{"formula": "a-SiC0.818 (2.680 g/cc)", "xc": "r²SCAN+rVV10", "remark": "a learned potential made the glass", "vibrational contribution to the entropy at 300 K [k_B per atom]": 1.42, "zero-point energy per atom [meV atom⁻¹]": 93.0}
{"formula": "hexagonal YNbB4", "sg": "P6/mmm, hexagonal", "xc": "r²SCAN, harmonic", "first phonon band gap edge ratio from r2SCAN (upper/lower, 1 when there is no gap)": 1.39, "zero-point energy (r2SCAN) [meV atom⁻¹]": 87.8, "vibrational entropy S_vib at 298 K (r2SCAN) [J/(mol K)]": 76.2}
{"formula": "hexagonal BaVSe3", "sg": "P63/mmc", "xc": "DFT-r2SCAN", "E_hull [meV atom⁻¹]": 21, "cohesion energy [eV/atom]": 4.31, "density of states at the Fermi energy [per eV per atom]": 0.49, "γ_band [mJ/(mol K²)]": 5.70, "D_calc [g/cm³]": 5.55}
{"formula": "monoclinic LaYMn2Si4", "sg": "Pm, monoclinic", "xc": "DFT-r2SCAN", "E_hull [meV atom⁻¹]": 28, "cohesion energy [eV/atom]": 4.78, "density of states at the Fermi energy [per eV per atom]": 0.43, "γ_band [mJ/(mol K²)]": 8.08, "D_calc [g/cm³]": 5.06}